Computed values

* andalusite (Al₂SiO₅), V_Si⁰ defect, silicon-rich environment: DFT (r2SCAN) ΔEf 13.9 eV
* trigonal dysprosium oxysulfide in P-3m1, temperature: 300 K: DFT (r2SCAN) κL,a 18 W/m·K, lattice thermal conductivity along the b axis 18 W/m·K, lattice thermal conductivity along the c axis 12 W/m·K
* Sc6NiBi2 in P-62m: DFT (r2SCAN) elastic tensor component C11 129 GPa, elastic tensor component C12 47.4 GPa, elastic tensor component C13 50.2 GPa, elastic tensor component C33 102 GPa, elastic tensor component C44 50.6 GPa
* CrB-type yttrium monosilicide, under biaxial strain of +3% in the (100) plane: DFT (PBEsol) DOS near EF (about ±0.2 eV) 0.611 states/eV per atom, Fermi velocity averaged over the Fermi surface 3.940 10⁵ m/s, total energy per atom referenced to zero strain 21.26 meV per atom, average of the two in-plane principal stresses (tension taken as positive) 5.003 GPa
* tetragonal CsKCa₂Sb₂ in P4mm: DFT (PBEsol) lowest ω_opt(Γ) (< 0 if imaginary) 45.83 cm⁻¹, orientationally averaged electronic relative permittivity εr,∞ 6.365, directionally averaged long-wavelength refractive index 2.523
* HfSiTe in P4/nmm: r2SCAN+rVV10 (remark: metallic, and in good metals electrons carry most of the heat) charge-carrier thermal conductivity LσT at 300 K calculated with r²SCAN 45 W/m·K, ratio of bulk to shear moduli (K/G) 1.25, longitudinal sound velocity 3.66 km s⁻¹, transverse elastic wave velocity vt 2.28 km s⁻¹, Debye-averaged speed of sound 2.51 km s⁻¹, θ_Debye 266 K, minimum phonon thermal conductivity 0.58 W/m·K
* monoclinic Pd₂O₂F₃ in C2/c: DFT (r2SCAN) maximum spin moment within an atomic sphere 0.30 Bohr magnetons
* Mg2HfZr4 in Cmmm: DFT (r2SCAN) ratio of absorption cross-section to particle volume for a small sphere suspended in water at wavelengths of 400 to 700 nm 16 μm²/μm³, ratio of absorption cross-section to particle volume for a small sphere suspended in water at wavelengths of 700 to 1350 nm 3.9 μm²/μm³
* germanium, V_Ge defect: hybrid DFT (HSE06) (remark: another spin is within 0.1 eV) μ_spin(q = 0) 0 Bohr magnetons, μ_spin(q = -1) 1 Bohr magnetons, μ_spin(q = -2) 2 Bohr magnetons
* pyrochlore cerium(III) zirconate: r2SCAN+U elastic tensor component C11 284 GPa, elastic tensor component C12 113 GPa, elastic tensor component C44 78.3 GPa
* tetragonal SrLa₂Al₃O₉ in P4/mmm: DFT (r2SCAN) (remark: the magnetic order is undecided) maximum local magnetic moment 0.19 Bohr magnetons, volume magnetization μ0M 0.07 T, abs((N_↑ − N_↓)/(N_↑ + N_↓)) at EF 73 %, energy of the lowest non-ferromagnetic order relative to the ferromagnetic state 0.0 meV per magnetic atom
* Y2Zr3Pt6Sb6 in Cm: DFT (r2SCAN) volume 23 A^3/atom
* rhombohedral Ti₂Pd₃Cu₃ in R32: DFT (r2SCAN) position of the reflectivity dip 520 nm, reflectance at the dip minimum 45 %
* monoclinic caesium tetrachloroaurate in C2/c, (1 1 1) surface plane, outermost layer Cl, subsurface Cl, Cl, Cl and Cs: r2SCAN+rVV10 surface energy γ 0.1 J m⁻²
* ScWN3 in P21/m, interstitial W: hybrid DFT (HSE06) (remark: further charges may be stable) transition level ε(5+/4+) measured from the VBM 0.40 eV, transition level ε(5+/4+) measured down from the CBM 2.18 eV, transition level ε(4+/3+) measured from the VBM 1.48 eV, transition level ε(4+/3+) measured down from the CBM 1.10 eV, transition level ε(3+/2+) measured from the VBM 1.55 eV, transition level ε(3+/2+) measured down from the CBM 1.04 eV
* TiCuSb in I4/mmm: DFT (r2SCAN) bare plasma frequency ωpl 3.42 eV, rms Fermi velocity ⟨v_F²⟩^(1/2) 3.93 ×10⁵ m/s, product of resistivity and mean free path 17.3 ×10⁻¹⁶ Ω m², ħω_p,min 2.37 eV, ωp,max 3.84 eV, ρ0λ along the best axis 14.3 ×10⁻¹⁶ Ω m²
* hexagonal ScNi₂Si in P6₃/mmc: DFT (r2SCAN) Sc 3d electron count per atom (filled states) 1.9, DOS-weighted average of E − EF over occupied Sc 3d states -2.24 eV, Ni 3d electron count per atom (filled states) 8.9, DOS-weighted average of E − EF over occupied Ni 3d states -2.17 eV, Si 3p electron count per atom (filled states) 3.3, DOS-weighted average of E − EF over occupied Si 3p states -3.71 eV
* stannite CZGeSe in I-42m, +3% uniaxial deformation along [110]: DFT (r2SCAN) cell length a 5.664 Å, unit-cell parameter c 10.99 Å, crystal density 5.476 g/cm³, mean nearest-neighbour distance 2.411 Å, minimum first-shell coordination distance d_min of Ge 2.415 Å, first-shell Ge bond distance (max.) 2.428 Å; vs measured: unstrained Cu2ZnGeSe4 (I-42m): a = 5.61 Å (reported as stannite, Cu/Zn disorder likely, X-ray diffraction); unstrained Cu2ZnGeSe4 (tetragonal stannite, I-42m): density 5.5 g/cm³ (observed)
* orthorhombic LaCuO₃ in Imma, V_O⁰ defect (5-fold site), 40-atom supercell, elemental reference states: DFT (PBEsol) ΔEf 1.3 eV
* monoclinic Ca₃Zr₂SnN₆ in C2/m, temperature: 600 K: DFT (r2SCAN) cubic anharmonic force as a percentage of the harmonic force at classical thermal displacements 18, 4ph percentage of the scattering rate of heat-carrying modes 13, Wigner coherence term as a percentage of total κL 18
* 1L-PtS₂/1L-PtTe₂: r2SCAN+rVV10 with HSE06 band edges conduction band offset of PtS₂ with respect to PtTe₂ -0.190 eV
* monoclinic Ba₄PaPu₃O₁₂ in C2/m: DFT (r2SCAN) density of states at the Fermi level with spin-orbit coupling 0.24 per eV per atom
* cubic Mg₃TiPd₂ in Fd-3m: DFT (r2SCAN) reflectivity for light of wavelength 450 nm 64 %, reflectivity for light of wavelength 550 nm 62 %, reflectivity for light of wavelength 633 nm 59 %, reflectivity for light of wavelength 650 nm 59 %
* triclinic NaOs₂Br₈ in P-1: r2SCAN+rVV10 convex hull distance ΔE_hull 23 meV per atom, crystal binding energy relative to isolated atoms 3.22 eV/atom, crystal density 5.64 g/cm³, formation energy per atom including spin-orbit coupling -0.477 eV/atom